First-principles data

Calculations on C₁₅H₁₄FNO₄ (Pc) with r²SCAN+rVV10 yield a number of 2p electrons per nitrogen atom in filled states of 3.4, an occupied N 2p band center relative to the valence band maximum of -5.52 eV, a number of 2p electrons per fluorine atom in filled states of 5.3 and an occupied F 2p band center relative to the valence band maximum of -5.40 eV. With hybrid DFT (HSE06), we obtain for the silicon–zinc complex (Si_In–Zn_Ga) in CuAu-I ordered InGaAs₂ (ordered mixed crystal) a net magnetic moment of the defect with charge 0 of 0 μB.